Simulation summary

[PBEsol] ScGaAlN₃ (I4mm): lowest ω_opt(Γ) (< 0 if imaginary) = 136.7 cm⁻¹
[SevenNet-0 (machine-learned potential)] BaAg₂SiS₄ (I222), fixed BaAg₂SiSe₄ cell: lowest ω_opt(Γ) (< 0 if imaginary) = 25.87 cm⁻¹
[r²SCAN] MgCd2HgTe4 (P2/m): lowest ω_opt(Γ) (< 0 if imaginary) = -56.18 cm⁻¹
[r²SCAN] TiZr₂ (P6/mmm): lowest ω_opt(Γ) (< 0 if imaginary) = 97.08 cm⁻¹
[PBEsol] Mo₂Pd₅Ir (Amm2): lowest ω_opt(Γ) (< 0 if imaginary) = 80.49 cm⁻¹
[r²SCAN] BaAu₂HfSe₃S (P1): lowest ω_opt(Γ) (< 0 if imaginary) = 30.29 cm⁻¹, average ε_∞ = 6.410, direction-averaged n(0) = 2.532
[HSE06] WPtAg (P4/nmm): lowest ω_opt(Γ) (< 0 if imaginary) = 38.32 cm⁻¹
[HSE06] Ta2NbRu (P4/mmm), -0.75% biaxial strain in the (100) plane: lowest ω_opt(Γ) (< 0 if imaginary) = 126.2 cm⁻¹
[PET-MAD-S 1.6 (machine-learned potential)] CdHg₃S₄ (P-43m): lowest ω_opt(Γ) (< 0 if imaginary) = 12.88 cm⁻¹
[MACE-MPA-0 (machine-learned potential)] La₂Hf₂O₇ (lanthanum hafnium oxide) (C2/m): lowest ω_opt(Γ) (< 0 if imaginary) = 72.30 cm⁻¹
[PET-OMAD-S (machine-learned potential)] CsInS2 (R-3m): lowest ω_opt(Γ) (< 0 if imaginary) = 55.03 cm⁻¹, direction-averaged lattice contribution to the thermal conductivity at 300 K = 1.783 W/(m·K), lattice contribution to the thermal conductivity normal to the c axis at 300 K = 1.821 W/(m·K), c-axis component of the lattice thermal conductivity tensor at 300 K = 1.707 W/(m·K), average κ_L at 300 K (isotopically pure) = 1.784 W/(m·K)
[MACE-MPA-0 (machine-learned potential)] MgAgCu₂ (I-4m2): lowest ω_opt(Γ) (< 0 if imaginary) = 94.07 cm⁻¹
[MACE-MPA-0 (machine-learned potential)] AgCo₂AlTe₄ (I-42m) (remark: not the ground state): lowest ω_opt(Γ) (< 0 if imaginary) = 51.25 cm⁻¹
[PBEsol] BaMgSe2 (Cmcm), on the lattice of BaMgS2: lowest ω_opt(Γ) (< 0 if imaginary) = -54.85 cm⁻¹
[r²SCAN] CaZrO₃ (calcium zirconium oxide) (R-3): lowest ω_opt(Γ) (< 0 if imaginary) = 161.8 cm⁻¹, direction-averaged lattice contribution to the thermal conductivity at 300 K = 10.35 W/(m·K), lattice contribution to the thermal conductivity normal to the c axis at 300 K = 11.34 W/(m·K), c-axis component of the lattice thermal conductivity tensor at 300 K = 8.379 W/(m·K), average κ_L at 300 K (isotopically pure) = 10.46 W/(m·K) [measured: CaZrO3 (Pnma): thermal conductivity 4.6 W/(m K) (commercial dielectric ceramic grade)]
[SevenNet-0 (machine-learned potential)] YPO₂F₂ (P-4m2): lowest ω_opt(Γ) (< 0 if imaginary) = -643.0 cm⁻¹